{"compound": "orthorhombic Ge3Ir2La3", "space_group": "Cmcm", "method": "r²SCAN", "reflectivity at 450 nm [%]": 47, "reflectivity at 550 nm [%]": 47, "reflectivity at 633 nm [%]": 45, "reflectivity at 650 nm [%]": 46}
{"compound": "tetragonal AgAuSr4", "space_group": "P4/mmm", "method": "r²SCAN", "reflectivity at 450 nm [%]": 68, "reflectivity at 550 nm [%]": 76, "reflectivity at 633 nm [%]": 70, "reflectivity at 650 nm [%]": 69}
{"compound": "tetragonal FKNb4O5", "space_group": "P4/mmm", "method": "r²SCAN", "reflectivity at 450 nm [%]": 23, "reflectivity at 550 nm [%]": 46, "reflectivity at 633 nm [%]": 41, "reflectivity at 650 nm [%]": 41}
{"compound": "orthorhombic Rh2SiY", "space_group": "Cmcm", "method": "r²SCAN", "reflectivity at 450 nm [%]": 55, "reflectivity at 550 nm [%]": 56, "reflectivity at 633 nm [%]": 60, "reflectivity at 650 nm [%]": 60}
{"compound": "orthorhombic SbTa2V", "space_group": "Ama2", "method": "r²SCAN", "reflectivity at 450 nm [%]": 54, "reflectivity at 550 nm [%]": 58, "reflectivity at 633 nm [%]": 58, "reflectivity at 650 nm [%]": 58}
{"compound": "tetragonal Ru2ScTa", "space_group": "P4/mmm", "method": "r²SCAN", "reflectivity at 450 nm [%]": 54, "reflectivity at 550 nm [%]": 55, "reflectivity at 633 nm [%]": 54, "reflectivity at 650 nm [%]": 53}
{"compound": "cubic CoHfInRu", "space_group": "F-43m", "method": "r²SCAN", "reflectivity at 450 nm [%]": 40, "reflectivity at 550 nm [%]": 51, "reflectivity at 633 nm [%]": 49, "reflectivity at 650 nm [%]": 47}
{"compound": "tetragonal Hf2Ni2Pd", "space_group": "P4/mbm", "method": "r²SCAN", "reflectivity at 450 nm [%]": 45, "reflectivity at 550 nm [%]": 54, "reflectivity at 633 nm [%]": 55, "reflectivity at 650 nm [%]": 55}